Calculated properties

According to r2SCAN, Sc3Ge4 in Cmcm, No. 63 has an elastic constant (C11) of 150 GPa, an elastic constant (C12) of 56.4 GPa, an elastic constant (C13) of 60.1 GPa, an elastic constant (C22) of 174 GPa, an elastic constant (C23) of 55.8 GPa and an elastic constant (C33) of 148 GPa.
According to r2SCAN+rVV10, TiWInC in P63mc has a formation energy of -0.42 eV/atom.
According to r2SCAN+U, Ba3Fe2TeO9 in P63mc, No. 186 has a bulk modulus of 122 GPa.
At the r2SCAN + spin-orbit coupling level, CsCd2ScBr8 in C2/m, No. 12 shows a valence spin splitting of 0.00 meV, a valence spin splitting coefficient α of 0.00 eV Å, a conduction spin splitting of 0.00 meV and a conduction spin splitting coefficient α of 0.00 eV Å.
According to r2SCAN with HSE06 band edges, N(O) in InGeO3 in P-31m, No. 162 (in the growth that favours it most) (remark: further charges may be stable) has a formation energy with Fermi level in mid gap of 2.72 eV.
According to r2SCAN, KMgP in P4/nmm has a formation energy of -0.81 eV/atom.
According to HSE06+D3, tricalcium tellurate (Ca3TeO6) in P21/c, No. 14 has a calculated band gap of 5.80 eV.
According to r2SCAN, La6Zn2In in Immm, No. 71 has a states at the Fermi level of 1.15 per eV per atom.